Simulation summary

BaAg4Sb2 (R-3m) was studied in DFT-PBEsol, where its lowest optical phonon at the zone centre (negative if imaginary) equals 38.07 cm⁻¹. OTa6 (C2/m) ((001)-plane biaxial strain: -1.2%) was studied in DFT-PBEsol, where its lowest optical phonon at the zone centre (negative if imaginary) equals 91.34 cm⁻¹. Within DFT-PBEsol, Pb4Sr (I4/mmm) is found to have a lowest optical phonon at the zone centre (negative if imaginary) of 31.06 cm⁻¹. Within DFT (LDA), RbNaO (F-43m) is found to have a lowest optical phonon at the zone centre (negative if imaginary) of 137.7 cm⁻¹. Ag6In3Nb2Ta (Cmmm) was studied in DFT-r2SCAN, where its lowest optical phonon at the zone centre (negative if imaginary) equals 60.26 cm⁻¹. C4SiTaV2 (P3m1) (P = 4.5 GPa) was studied in DFT-HSE06, where its lowest optical phonon at the zone centre (negative if imaginary) equals 88.12 cm⁻¹. Within DFT-r2SCAN, ordered Cd0.75Zn0.25Se (R3m) is found to have a lowest optical phonon at the zone centre (negative if imaginary) of 28.16 cm⁻¹. BMo (I41/amd) ((100)-plane biaxial strain: +0.8%) was studied in DFT-r2SCAN, where its lowest optical phonon at the zone centre (negative if imaginary) equals 158.4 cm⁻¹. CuGeSr (P63/mmc) ((11-20)-plane biaxial strain: +0.8%) was studied in DFT-r2SCAN, where its lowest optical phonon at the zone centre (negative if imaginary) equals 66.84 cm⁻¹. Cs3TeO4F (P-43m) was studied in DFT-r2SCAN, where its lowest optical phonon at the zone centre (negative if imaginary) equals 23.33 cm⁻¹. BiGaS3 (P21/m) was studied in DFT-PBEsol, where its lowest optical phonon at the zone centre (negative if imaginary) equals 33.28 cm⁻¹, its mean electronic relative permittivity equals 8.017, its mean lattice thermal conductivity at 300 K equals 2.671 W/(m K), its mean lattice thermal conductivity at 300 K with a single isotope of each element equals 2.683 W/(m K) and its long-wavelength refractive index (mean over directions) equals 2.831. CdMgTe5Zn3 (Imm2) was studied in PET-MAD-S 1.6 (machine-learned potential), where its lowest optical phonon at the zone centre (negative if imaginary) equals 34.13 cm⁻¹, its mean lattice thermal conductivity at 300 K equals 7.366 W/(m K) and its mean lattice thermal conductivity at 300 K with a single isotope of each element equals 7.597 W/(m K).